## Cs2HfBrCl5 (Cm)
r2SCAN results
cell volume (18 atoms): 580.0 Å³
volume per atom: 32.22 Å³

## Al12RuY4 (Im-3m)
r2SCAN results
cell volume: 639.2 Å³
number of atoms in the cell: 34